crystal & space group & functional & volume of the unit cell (Z = 1) [Å³] & volume per atom [Å³] \\
\hline
MnFe2Pt2Pd5 & P4/mmm & DFT-r2SCAN & 145.3 & 14.53 \\